* ordered Mg0.5Zn0.5Te in I-42d: QSGW QSGW direct band gap 3.65 eV